DFT results

CuHPSr in P4/nmm by r²SCAN+rVV10 -> net moment per formula unit 0.00 μB
CsPrS2 in R-3m by HSE (remark: other calculations of this phase find no net moment) -> net moment per formula unit 2.0 μB
MnNaO4Ta in P4_122 by r²SCAN -> net moment per formula unit 0.00 μB
AcSe2Tl in I4_1/amd by r²SCANh -> net moment per formula unit 0.00 μB